First-principles data

formula, symmetry, case, method, remark, N_unpaired (q = +1), N_unpaired (q = 0)
lanthanum copper selenide (LaCuSe2), P2_1/c, Mn_Cu, r²SCAN with HSE06 band edges, further charges may be stable, 5, 4